First-principles data

orthorhombic LaYO₃ [Pnma] was studied in r²SCANh, where its magnetic moment equals 0.00 Bohr magnetons per atom. Within r²SCAN+U, triclinic SrMoO₃ [P1̄] is found to have a DOS effective mass md* of the conduction band of 4.2 m_e, an effective density of states in the conduction band at room temperature of 2.2e+20 per cm³, a ΔE to next CB (same spin) of 0.00 eV, an effective hole mass of 2.3 m_e, a hole DOS effective mass of 4.8 m_e and a Nv at room temperature of 2.6e+20 per cm³. antifluorite Be2B [Fm-3m] was studied in r2SCAN, where its mean imaginary part of the interband dielectric function from 800 to 2500 nm equals 12. Within the study of a defect (r²SCAN, against HSE06's band edges), a Biᵢ center in trigonal BaBi₂O₆ [P3̄1m] is found to have a defect formation energy E_f (EF at midgap, most favorable chemical potentials) of 0.30 eV and an interstitial E_f at EF = Eg/2 (elemental chemical potential) of -2.72 eV. Within r²SCAN with spin–orbit coupling, Cr2Ni9Sn [P4/mmm] is found to have a spin magnetization μ₀M of 0.36 T. Within r²SCAN+rVV10, monoclinic TaTe₂ [C2/m] is found to have a bulk/shear modulus ratio of 1.79, a P-wave velocity VP of 2.64 km s⁻¹, a speed of sound (transverse waves) of 1.49 km s⁻¹, an average speed of sound of 1.66 km s⁻¹, a characteristic Debye temperature Θ of 164 K and a minimum lattice thermal conductivity of 0.34 W m⁻¹ K⁻¹. Within r²SCAN+rVV10, triclinic C₂₄H₂₀N₂O₁₀ [P1] is found to have an average partial charge on carbon by Bader partitioning of 0.41 e, an average partial charge on hydrogen by Bader partitioning of 0.26 e, an average partial charge on oxygen by Bader partitioning of -1.24 e and an average partial charge on nitrogen by Bader partitioning of -1.36 e. Within r2SCAN, monoclinic Y₈CoCu₂ [C2/m] is found to have an average cobalt spin moment with its induced spin polarisation included of 0.93 Bohr magnetons. Within r2SCAN, tetragonal AcPdSi₃ [I4mm] is found to have a ħω_p of 4.96 eV, a √⟨v_F²⟩ of 8.89 ×10⁵ m/s, a ρ·λ of 18.5 ×10⁻¹⁶ Ω m², a minimum plasma frequency of 2.67 eV, a max. plasma freq. of 5.78 eV and a product of resistivity and electron mean free path along the most favourable axis of 14.1 ×10⁻¹⁶ Ω m². Within r²SCAN+U and HSE06, Cu3NiO(PO4)2 [P21/c] is found to have a static dielectric constant κ of 8.7. Within HSE06, monoclinic Cs₄MgCdPb₂ [C2/m] is found to have a calculated energy band gap of 0.50 eV. Within r2SCAN, tetragonal LuUCu₄Si₄ [P4/mmm] is found to have an average partial charge on lutetium by Bader partitioning of 1.70 e, an average partial charge on uranium by Bader partitioning of 1.49 e, an average partial charge on copper by Bader partitioning of -0.31 e and an average partial charge on silicon by Bader partitioning of -0.49 e.